Computed values

geikielite (MgTiO3) (#148), gallium substituting for titanium, on 1 of 8 sublattice sites by B1WC → calculated maximum bandgap in the neighbourhood of the Fermi energy 4.331 eV, calculated ε(lowest unoccupied) − ε(highest occupied) 0.000 eV, cell spin magnetic moment 1 μ_B, largest atomic spin magnetic moment 0.188 μ_B; vs experimental value: undoped MgTiO3 (geikielite, R-3): band gap = 3.7 eV
Sr3Ca2Pb3 (#193) by r2SCAN (remark: the magnetic order is undecided) → maximum magnetic moment on an individual atom 0.10 μ_B, net magnetization 0.04 T, magnitude of the spin polarization at the Fermi level 20 %